First-principles data

- AuSn2As [R-3m]: r2SCAN mean Bader basin volume (Au) 25.9 Å³, mean Bader basin volume (Sn) 21.2 Å³, mean Bader basin volume (As) 25.3 Å³
- Li2FeV(PO4)2(OH)2 [P-1]: r²SCAN+U mean Bader basin volume (Li) 3.1 Å³, mean Bader basin volume (Fe) 7.5 Å³, mean Bader basin volume (V) 7.8 Å³, mean Bader basin volume (H) 1.7 Å³, mean Bader basin volume (P) 2.7 Å³, mean Bader basin volume (O) 14.5 Å³
- La3Zn4Al2 [C2/m]: r2SCAN mean Bader basin volume (La) 24.4 Å³, mean Bader basin volume (Zn) 24.0 Å³, mean Bader basin volume (Al) 21.5 Å³
- Ca2Cu7Al [P-4m2]: r2SCAN mean Bader basin volume (Ca) 13.5 Å³, mean Bader basin volume (Cu) 17.9 Å³, mean Bader basin volume (Al) 11.4 Å³
- NaGa2VO6 [C2/c]: r2SCAN mean Bader basin volume (Na) 9.0 Å³, mean Bader basin volume (Ga) 8.1 Å³, mean Bader basin volume (V) 7.6 Å³, mean Bader basin volume (O) 16.4 Å³
- BaAuGe [P-6m2]: r2SCAN mean Bader basin volume (Ba) 27.9 Å³, mean Bader basin volume (Au) 30.5 Å³, mean Bader basin volume (Ge) 26.4 Å³
- Fe10O9F11 [Pm]: r²SCAN+U mean Bader basin volume (Fe) 7.9 Å³, mean Bader basin volume (O) 13.2 Å³, mean Bader basin volume (F) 12.3 Å³
- Hf4NiPd [P4/mcc]: r2SCAN mean Bader basin volume (Hf) 18.1 Å³, mean Bader basin volume (Ni) 18.2 Å³, mean Bader basin volume (Pd) 21.2 Å³
- K3Os2P3 [P21/m]: r2SCAN mean Bader basin volume (K) 21.6 Å³, mean Bader basin volume (Os) 20.5 Å³, mean Bader basin volume (P) 28.1 Å³
- Ba2Pd4In3Sb [P-4m2]: r2SCAN mean Bader basin volume (Ba) 26.6 Å³, mean Bader basin volume (Pd) 24.6 Å³, mean Bader basin volume (In) 22.6 Å³, mean Bader basin volume (Sb) 27.3 Å³
- Y2Co2Al [Immm]: r2SCAN mean Bader basin volume (Y) 16.5 Å³, mean Bader basin volume (Co) 22.7 Å³, mean Bader basin volume (Al) 17.2 Å³
- AcNpN2I [P21/m]: r²SCAN+rVV10 mean Bader basin volume (Ac) 25.7 Å³, mean Bader basin volume (Np) 21.2 Å³, mean Bader basin volume (N) 15.8 Å³, mean Bader basin volume (I) 47.6 Å³